Computed values

[GGA-PBEsol] ZnSnF4 [C2/c]: cell volume V (24 atoms) = 317.8 Å³
[r²SCAN] Pt4In3Ga [I4/mmm]: cell volume V = 272.5 Å³, number of formula units Z = 2, volume per atom = 17.03 Å³
[r²SCAN] Na6Ti14N21 [P-3]: cell volume V = 446.1 Å³, number of formula units Z = 1
[r²SCAN] AgPN2 [I-42d]: cell volume V = 176.5 Å³, number of formula units Z = 4, volume per atom = 11.03 Å³
[MACE-MPA-0 (machine-learned potential)] Ta3NbO10 [Pm]: cell volume V = 200.3 Å³, number of formula units Z = 1
[rev-vdW-DF2] Cs3Li2CuSeS2 [P2_1/m]: cell volume V (Z = 2) = 508.0 Å³
[r²SCAN] SrZrNSF [P4/nmm]: cell volume V (10 atoms) = 193.8 Å³
[r²SCAN] CaBi2S4 [I422]: cell volume V = 367.3 Å³, number of formula units Z = 2
[r²SCAN] AgMg2AlSe4 [I-42m]: cell volume V = 407.2 Å³, number of formula units Z = 2
[r²SCAN] NaBe2AlO4 [P-3m1]: cell volume V = 65.20 Å³, number of atoms in the cell = 8, volume per atom = 8.150 Å³
[r²SCAN] CaRuPdGe2 [I-4m2]: cell volume V (10 atoms) = 181.6 Å³
[PET-MAD-S 1.6 (machine-learned potential)] Sc8Ta [I4/mmm]: cell volume V = 431.8 Å³, number of atoms in the cell = 18
[HSE] Ta2NbC3 [P4/nmm]: cell volume V (Z = 2) = 132.4 Å³
[PET-OMAD-S (machine-learned potential)] LiGaSnS4 [I-4]: cell volume V = 317.5 Å³, number of atoms in the cell = 14
[GGA-PBEsol] WHf2SiO8 [P2]: cell volume V = 126.9 Å³, number of atoms in the cell = 12, volume per atom = 10.58 Å³
[r²SCAN+rVV10] MnSb2Se5 [P2_1/m]: cell volume V (Z = 2) = 423.0 Å³
[r²SCAN] Ba3Mg4In2 [C2/m]: cell volume V (18 atoms) = 631.8 Å³
[GGA-PBEsol] Nb6ReAl [Pm-3]: cell volume V = 135.2 Å³, number of atoms in the cell = 8
[rev-vdW-DF2] Zr2SSe3 [P3m1]: cell volume V = 297.3 Å³, number of formula units Z = 2
[r²SCAN+rVV10] Al2B2N3P [R3m]: cell volume V (hexagonal axes, 24 atoms) = 239.6 Å³, volume per atom = 9.982 Å³
[r²SCAN+rVV10] Tl6CdI2Br6 [Fm-3m]: cell volume V = 2380 Å³, number of atoms in the cell = 60
[r²SCAN+rVV10] Rb2Pm2PaS6 [C2/m]: cell volume V = 678.5 Å³, number of formula units Z = 2
[DFT-LDA] Mg2Al2S3Te2 [P-3m1]: cell volume V = 208.7 Å³, number of formula units Z = 1, volume per atom = 23.19 Å³
[PET-OMat-S (machine-learned potential)] VNi [P4/nmm]: cell volume V = 48.16 Å³, number of formula units Z = 2
[r²SCAN] ScTa2C3 [Immm]: cell volume V (12 atoms) = 136.6 Å³
[r²SCAN] LiTlHgTe2 [I-4m2]: cell volume V (10 atoms) = 303.5 Å³
[GGA-PBEsol] NaKSe [R-3m]: cell volume V (hexagonal axes, Z = 6) = 604.7 Å³
[r²SCAN] Sr5(PO4)3F [P63/m]: cell volume V = 597.7 Å³, number of atoms in the cell = 42
[PW91] BaSrTi2O6 [Fm-3m]: cell volume V = 505.5 Å³, number of atoms in the cell = 40, volume per atom = 12.64 Å³
[MACE-MPA-0 (machine-learned potential)] La7Pt3 [P6_3mc]: cell volume V = 621.2 Å³, number of atoms in the cell = 20, volume per atom = 31.06 Å³
[r²SCAN] CsK3Bi3 [P6_3/m]: cell volume V (14 atoms) = 769.0 Å³, volume per atom = 54.93 Å³
[HSE] Sr8LaTa6O24 [P1]: cell volume V = 1190 Å³, number of formula units Z = 2